Simulation summary

1. MnH2F6 (space group C2/c): r2SCAN+U+rVV10 energy above hull 33 meV/atom, density 2.97 g/cm³
2. YHoCs$_{2}$Se$_{4}$ (space group P2/m): r2SCAN+rVV10 (remark: 4f levels left out) energy above hull 1 meV/atom, density 5.47 g/cm³
3. Ag3PSe4 (space group I-42m): r2SCAN+rVV10 energy above hull 41 meV/atom, cohesive energy 3.09 eV/atom, density 5.64 g/cm³
4. GdN$_{3}$O$_{9}$ (space group P2$_{1}$/c): r2SCAN+rVV10 energy above hull 0.0 meV/atom, cohesive energy 4.48 eV/atom, density 3.50 g/cm³
5. ordered Cs$_{0.5}$Rb$_{0.5}$CaSb (space group P4mm): r2SCAN+rVV10 energy above hull 4 meV/atom, cohesive energy 2.95 eV/atom, density 3.61 g/cm³, formation energy with spin-orbit coupling -1.008 eV/atom
6. dittmarite-type NH$_{4}$MnPO$_{4}$·H$_{2}$O: r2SCAN+U+rVV10 energy above hull 0.0 meV/atom, density 2.55 g/cm³; vs measured: density 2.49 g/cm³ (orthorhombic)
7. HfAg$_{3}$LiS$_{4}$ (space group P-43m): r²SCAN energy above hull 98 meV/atom, cohesive energy 4.00 eV/atom, density 4.88 g/cm³, formation energy with spin-orbit coupling -0.843 eV/atom
8. AgLuOTe (space group P4/nmm): r²SCAN energy above hull 64 meV/atom, cohesive energy 5.03 eV/atom, density 8.97 g/cm³, formation energy with spin-orbit coupling -1.945 eV/atom
9. C$_{2}$H$_{10}$Cl$_{4}$CuN$_{2}$ (space group P2$_{1}$/c): r2SCAN+rVV10 energy above hull 54 meV/atom, cohesive energy 3.59 eV/atom, density 2.15 g/cm³
10. PuZnBa$_{2}$S$_{5}$ (space group Cmc2$_{1}$): r2SCAN+rVV10 energy above hull 5 meV/atom, cohesive energy 4.74 eV/atom, density 5.32 g/cm³, formation energy with spin-orbit coupling -1.949 eV/atom
11. NiBiLaBaO$_{6}$ (space group P1): r2SCAN+U energy above hull 33 meV/atom, density 7.67 g/cm³, formation energy with spin-orbit coupling -2.202 eV/atom
12. RhLuF$_{7}$ (space group P2$_{1}$): r²SCAN energy above hull 0.0 meV/atom, cohesive energy 4.65 eV/atom, density 5.58 g/cm³
13. VCr$_{2}$I$_{6}$ (space group C2/m): r2SCAN+U+rVV10 energy above hull 15 meV/atom, density 5.07 g/cm³, formation energy with spin-orbit coupling -0.605 eV/atom
14. Sr$_{2}$TeF$_{2}$ (space group I4/mmm): r²SCAN energy above hull 16 meV/atom, cohesive energy 4.87 eV/atom, density 4.96 g/cm³, formation energy with spin-orbit coupling -3.341 eV/atom
15. copper magnesium tin selenide (space group Pmn2$_{1}$): r²SCAN energy above hull 25 meV/atom, cohesive energy 3.47 eV/atom, density 5.06 g/cm³, formation energy with spin-orbit coupling -0.608 eV/atom; vs measured: Cu2MgSnSe4 (tetragonal, I-42m): density 5.197 g/cm³ (polycrystal, calculated from X-ray cell)
16. InRbCs$_{2}$F$_{6}$ (space group Fm-3m): r²SCAN energy above hull 0.0 meV/atom, cohesive energy 3.97 eV/atom, density 4.55 g/cm³
17. barium gadolinium tantalum oxide (space group C2/m): r²SCAN energy above hull 0.0 meV/atom, cohesive energy 6.74 eV/atom, density 7.65 g/cm³, formation energy with spin-orbit coupling -3.425 eV/atom
18. magnesium hexafluorostannate (space group R-3): r²SCAN energy above hull 0.0 meV/atom, cohesive energy 4.45 eV/atom, density 3.99 g/cm³, formation energy with spin-orbit coupling -3.168 eV/atom
19. Fe$_{2}$CsCl$_{6}$ (space group C2): r2SCAN+U+rVV10 energy above hull 105 meV/atom, density 2.61 g/cm³
20. GaNaRb$_{2}$As$_{2}$ (space group Ibam): r2SCAN+rVV10 energy above hull 0.0 meV/atom, cohesive energy 2.63 eV/atom, density 4.00 g/cm³
21. RbYbS$_{2}$O$_{8}$ (space group P2/c): r²SCAN energy above hull 0.0 meV/atom, cohesive energy 4.78 eV/atom, density 4.40 g/cm³, formation energy with spin-orbit coupling -2.175 eV/atom
22. C$_{3}$H$_{9}$B$_{3}$Cl$_{9}$N$_{3}$Si$_{3}$ (space group R3c): r2SCAN+rVV10 energy above hull 59 meV/atom, cohesive energy 4.36 eV/atom, density 1.79 g/cm³
23. BaCaTaN3 (space group Cmcm): r²SCAN energy above hull 8 meV/atom, cohesive energy 5.80 eV/atom, density 6.68 g/cm³, formation energy with spin-orbit coupling -1.391 eV/atom
24. Be$_{2}$CeLiH$_{8}$ (space group P-3): r²SCAN energy above hull 0.0 meV/atom, cohesive energy 3.01 eV/atom, density 2.52 g/cm³